Al₂RuTa (#119) was studied in PBEsol, where its direction-averaged ρλ equals 13.85 10⁻¹⁶ Ω m², its ρ0λ within the basal plane equals 28.25 10⁻¹⁶ Ω m², its ρ × λ parallel to the c axis equals 6.856 10⁻¹⁶ Ω m², its Poisson's ratio (Voigt–Reuss–Hill average) equals 0.347, its longitudinal sound velocity vl (polycrystalline) equals 5.423 km/s and its speed of sound (shear waves, polycrystal) equals 2.625 km/s.

AlB2-type ScB₂ (#191) (under 1.5 GPa) was studied in PBEsol, where its bulk resistivity at room temperature equals 7.6 μΩ-cm. Experimentally, ScB2 (P6/mmm) at ambient pressure has a resistivity of 55 μΩ cm (293 K, approximate, read from a figure).

W₂TaTi (#123) was studied in PBE+rVV10L, where its ΔHf equals 0.00 eV per atom.

AgTe₂ (#205) was studied in PBEsol, where its ω_log equals 6.9 meV, its intrinsic London penetration depth equals 81 nm, its coherence length ξ of the defect-free superconductor equals 71 nm, its superconducting gap anisotropy on the Fermi surface equals 36 % and its electron–phonon coupling constant times mean square phonon energy equals 75 meV².

KBICl₃ (#4) was studied in r2SCAN, where its ΔHf equals -1.30 eV per atom.

cubic Laves phase Ir₂Sr was studied in r2SCAN, where its electronic density of states near the Fermi level (within about 0.2 eV) equals 0.954 states/eV per atom.

B3N2P (I-4m2) was studied in PET-OMAD-S (machine-learned potential), where its bulk modulus equals 260 GPa.

LiSbB₂O₆ (#163) was studied in r2SCAN, where its magnetic moment per atom equals 0.00 μ_B/atom.